First-principles data

DFT (r2SCAN) run on hexagonal KGaGe [P63/mmc] (remark: doubtful) finished: lowest zone-centre optic mode frequency (negative when imaginary) = 44.05 cm^-1
DFT (r2SCAN) run on chalcopyrite silver aluminum telluride, biaxially strained by +1.6% in the (110) plane finished: lowest zone-centre optic mode frequency (negative when imaginary) = 32.99 cm^-1, relative permittivity εr (electronic contribution, averaged over directions) = 7.596, polarization-averaged long-wavelength refractive index = 2.756
hybrid DFT (HSE06) run on hexagonal Cr2InB [P63/mmc] (remark: doubtful) finished: lowest zone-centre optic mode frequency (negative when imaginary) = 59.11 cm^-1
hybrid DFT (HSE06) run on trigonal K2AgIrCl6 [P-3m1], +0.5% uniaxial deformation along [1-100] finished: lowest zone-centre optic mode frequency (negative when imaginary) = -37.93 cm^-1
HSEsol run on NiAs-type niobium monosulfide finished: lowest zone-centre optic mode frequency (negative when imaginary) = 157.9 cm^-1
DFT-PBEsol run on triclinic Bi4O7 [P-1] finished: lowest zone-centre optic mode frequency (negative when imaginary) = 44.78 cm^-1
DFT-PBEsol run on tetragonal Mg5Zn2O7 [I4/mmm] finished: lowest zone-centre optic mode frequency (negative when imaginary) = 92.38 cm^-1, relative permittivity εr (electronic contribution, averaged over directions) = 3.738, directionally averaged lattice thermal conductivity κL at room temperature = 16.66 W/m-K, basal-plane (⊥ c) lattice thermal conductivity at room temperature = 18.87 W/m-K, average lattice thermal conductivity of the isotopically pure crystal at room temperature = 17.14 W/m-K, polarization-averaged long-wavelength refractive index = 1.933
DFT-PBEsol run on tetragonal CsMg4PAs2 [P4/mmm], biaxially strained by -1% in the (100) plane finished: lowest zone-centre optic mode frequency (negative when imaginary) = 45.81 cm^-1
DFT-PBEsol run on cubic Na2AuCl [Fm-3m] finished: lowest zone-centre optic mode frequency (negative when imaginary) = 73.41 cm^-1, relative permittivity εr (electronic contribution, averaged over directions) = 5.134, polarization-averaged long-wavelength refractive index = 2.266, refractive index difference ne − no = 0.000
DFT-PBEsol run on monoclinic lanthanum niobate [P2/c], using the LuNbO4 cell parameters finished: lowest zone-centre optic mode frequency (negative when imaginary) = 100.8 cm^-1, relative permittivity εr (electronic contribution, averaged over directions) = 5.392, polarization-averaged long-wavelength refractive index = 2.322 [lab value: unstrained LaNbO4 (C2/c): refractive index 2.105 (at 589 nm, middle principal value)]
DFT-PBEsol run on orthorhombic Sr2OIBr [Ima2], biaxially strained by -0.75% in the (100) plane finished: lowest zone-centre optic mode frequency (negative when imaginary) = 49.00 cm^-1, relative permittivity εr (electronic contribution, averaged over directions) = 3.819, polarization-averaged long-wavelength refractive index = 1.954
DFT-PBEsol run on rhombohedral CoAuAg2 [R3m] finished: lowest zone-centre optic mode frequency (negative when imaginary) = 52.77 cm^-1